At the PBE level, orthorhombic GePt shows a unit cell volume (8 atoms) of 136.2 Å³.
According to PBE, PbSnS2 in R-3m has a unit cell volume (hexagonal axes) of 313.0 Å³, a number of atoms in the cell of 12 and a volume per atom of 26.08 Å³.
According to LDA, CaP2Rh2 in I4/mmm has a unit cell volume of 149.5 Å³ and a number of atoms in the cell of 10.
At the HSEsol level, NiTi2W in P4/mmm shows a unit cell volume of 57.23 Å³ and a number of atoms in the cell of 4.
According to r²SCAN, RuNb3(PO4)6 in R3 has a unit cell volume (hexagonal axes) of 1429 Å³, a number of atoms in the cell of 102 and a volume per atom of 14.01 Å³.
According to r2SCAN+rVV10, Cu3VS3 in P2 has a unit cell volume (56 atoms) of 952.0 Å³.
At the r2SCAN-L level, CuNiSrZn in R3m shows a unit cell volume (hexagonal axes, Z = 3) of 241.4 Å³ and a volume per atom of 20.12 Å³.
At the r²SCAN level, 36H-CSi shows a unit cell volume (72 atoms) of 743.9 Å³.
At the PET-OMat-S (machine-learned potential) level, PtAg3 in Pm-3m shows a unit cell volume (4 atoms) of 68.12 Å³.
According to HSE06, CdInTi10 in C2/m has a unit cell volume of 424.9 Å³ and a number of atoms in the cell of 24.
According to BEEF-vdW, Mo2Si4TiW in Pmm2 has a unit cell volume of 118.7 Å³, a number of formula units Z of 1 and a volume per atom of 14.84 Å³.
At the r²SCAN level, AsGaSSeZr2 in P-4m2 shows a unit cell volume of 223.0 Å³ and a number of atoms in the cell of 12.
According to r²SCAN, F6Na3Y in R3 has a unit cell volume (hexagonal axes, Z = 3) of 431.4 Å³.
According to MACE-MPA-0 (machine-learned potential), Mg2O3Zn in C2/m has a unit cell volume of 235.1 Å³ and a number of atoms in the cell of 24.
At the PBEsol level, NiAs-type RhBi in P63/mmc shows a unit cell volume of 82.56 Å³ and a number of atoms in the cell of 4.
According to MACE-MPA-0 (machine-learned potential), CGeOSSi in Cc has a unit cell volume of 342.9 Å³ and a number of atoms in the cell of 20.
According to r2SCAN+rVV10, Ag2Ga3Y2 in C2/m has a unit cell volume of 277.7 Å³, a number of atoms in the cell of 14 and a volume per atom of 19.84 Å³.
According to PBEsol, CrIn6O12 in R-3 has a unit cell volume (hexagonal axes, 57 atoms) of 681.0 Å³.
At the r²SCAN level, BCaSi in P63/mmc shows a unit cell volume of 95.40 Å³ and a number of atoms in the cell of 6.
At the r2SCAN+U level, Li4Fe3Ti3Sn2O16 in Cm shows a unit cell volume of 595.8 Å³ and a number of atoms in the cell of 56.
According to r2SCAN+rVV10, Se8Sn3Zr in P2/m has a unit cell volume of 317.0 Å³ and a number of atoms in the cell of 12.
According to r²SCAN, Mg2Pt3Sn2 in R3m has a unit cell volume (hexagonal axes, 21 atoms) of 387.9 Å³.
According to rVV10, Ag2RuBr6 in R-3 has a unit cell volume (hexagonal axes, 27 atoms) of 719.6 Å³ and a volume per atom of 26.65 Å³.
At the r2SCAN+U level, F6Hg2TlU in Fm-3m shows a unit cell volume of 949.6 Å³ and a number of formula units Z of 4.
At the PET-OMAD-S (machine-learned potential) level, Al3GaTe8Zn2 in C2 shows a unit cell volume (28 atoms) of 834.0 Å³.
According to r2SCAN+rVV10, LiVF6 in R-3 has a unit cell volume (hexagonal axes, 24 atoms) of 270.7 Å³ and a volume per atom of 11.28 Å³.
According to r²SCAN, BiIn2P in I-42d has a unit cell volume (16 atoms) of 503.0 Å³ and a volume per atom of 31.44 Å³.
At the PBEsol+D3 level, AsGeNa in P3m1 shows a unit cell volume (Z = 1) of 68.28 Å³.
According to MACE-MPA-0 (machine-learned potential), Ge3Sb8Si2Sn in Pm has a unit cell volume of 437.2 Å³ and a number of formula units Z of 1.
At the r2SCAN+rVV10 level, vacancy-ordered double perovskite Br6Cs2Te shows a unit cell volume of 1283 Å³, a number of formula units Z of 4 and a volume per atom of 35.64 Å³.
According to HSEsol, GeSe4Zn2 in I-4 has a unit cell volume (14 atoms) of 324.7 Å³.
According to PBE, BrGaS in P63 has a unit cell volume of 666.0 Å³, a number of formula units Z of 6 and a volume per atom of 37.00 Å³.